Simulation summary

| Compound | Symmetry | Case | Functional | Remark | Result |
|---|---|---|---|---|---|
| hexagonal Zr₆MnGe₂(10-10) surface | P-62m, hexagonal | outermost layer Zr, subsurface Ge | DFT-r2SCAN | - | atom-projected moment m of the Mn atoms closest to the surface 2.70 μ_B |
| rhombohedral La₈SbAs₃Te₄ | R-3m, rhombohedral | - | r2SCAN+rVV10 | - | unsigned quadrupole coupling constant (QCC) of As 7.05 MHz; highest As NQR frequency 3.54 MHz |
| CrCoPt2 | P4/mmm | neutral Co-on-Pt antisite, 32-atom cell, from the pure elements | DFT-PBEsol | doubtful | defect formation energy 0.48 eV |
| Ca2BiMnO6 | Cmc21 | - | DFT-HSE06 | - | modulus of elasticity (HSE06) 76 GPa; shear modulus μ 29 GPa; volumetric elastic modulus 62 GPa; modulus of rigidity for the most compliant shear plane and direction 9.9 GPa; universal anisotropy index 2.428 |